Formula & Symmetry & Theory & Remark & Second-order non-linear optical coefficient d22 [pm/V] & Second-order non-linear optical coefficient d31 [pm/V] & Second-order non-linear optical coefficient d33 [pm/V] \\
\hline
Sr$_2$LaF$_7$ & P3m1 & DFT (r2SCAN) & signs depend on the cell's orientation & 0.35 & -0.11 & -0.08 \\